Computed values

r2SCAN+rVV10 gives ZrGeTe3Se [Cmc21, no. 36] an exfoliation energy of 19.9 meV Å⁻², an E_exfol/atom of 69 meV/atom and a single-layer ionization energy (IE) of 5.07 eV.

r2SCAN+rVV10 predicts that LaPtCl [R-3m, no. 166] has an exfoliation energy of 15.0 meV Å⁻², an E_exfol/atom of 40 meV/atom and a single-layer ionization energy (IE) of 5.31 eV.

r2SCAN+D4 gives titanium tritelluride [P21/m, no. 11] an exfoliation energy of 20.5 meV Å⁻² and an exfoliation energy E_exf (dispersion term omitted) of 7.59 meV Å⁻².

r2SCAN+U+rVV10 gives MnSn2F6 [P-3m1, no. 164] an exfoliation energy of 17.1 meV Å⁻², an E_exfol/atom of 59 meV/atom, an exfoliation energy E_exf with the layer frozen at its bulk geometry of 36.7 meV Å⁻² and a single-layer ionization energy (IE) of 5.26 eV.

r2SCAN+rVV10 predicts that Sn3Te4 [R-3m, no. 166] has an exfoliation energy of 21.5 meV Å⁻² and an exfoliation energy E_exf (dispersion term omitted) of 6.89 meV Å⁻².

r2SCAN+rVV10 gives MnGaSe3 [Cmc21, no. 36] an exfoliation energy of 18.9 meV Å⁻², an E_exfol/atom of 44 meV/atom, a monolayer density of states at the Fermi level of 0.19 per eV per atom and a single-layer band overlap of 0.33 eV.

r2SCAN+rVV10 gives sodium hexachloroniobate [P21/c, no. 14] an exfoliation energy of 14.5 meV Å⁻², an E_exfol/atom of 39 meV/atom, a single-layer ionization energy (IE) of 7.99 eV, a single-layer electron affinity of 5.38 eV and a single-layer thickness (outermost atoms, center to center) of 9.29 Å.

r2SCAN+rVV10 gives UO2Br [Cmcm, no. 63] an exfoliation energy of 14.0 meV Å⁻², an E_exfol/atom of 29 meV/atom and a single-layer ionization energy (IE) of 6.77 eV.

r2SCAN+rVV10 gives ZrSnSe4 [P2/m, no. 10] an exfoliation energy of 17.8 meV Å⁻², an E_exfol/atom of 76 meV/atom, a monolayer density of states at the Fermi level of 0.11 per eV per atom, a single-layer band overlap of 0.07 eV and a monolayer WF of 6.17 eV.

r2SCAN+rVV10 gives Na2S·5H2O [Cmcm, no. 63] an exfoliation energy of 56.5 meV Å⁻², an E_exfol/atom of 86 meV/atom, an exfoliation energy E_exf with the layer frozen at its bulk geometry of 77.0 meV Å⁻² and a single-layer ionization energy (IE) of 4.25 eV.

r2SCAN+rVV10 gives Ba2Ni3 [P-3m1, no. 164] an exfoliation energy of 42.2 meV Å⁻², an E_exfol/atom of 125 meV/atom, a monolayer density of states at the Fermi level of 0.92 per eV per atom, a monolayer WF of 2.77 eV and a net magnetic moment of the monolayer of 1.3 μB per formula unit.

r2SCAN+rVV10 gives VBi [Pmma, no. 51] an exfoliation energy of 30.1 meV Å⁻², an E_exfol/atom of 87 meV/atom, a monolayer density of states at the Fermi level of 0.39 per eV per atom, a monolayer WF of 4.19 eV and a net magnetic moment of the monolayer of 0.11 μB per formula unit.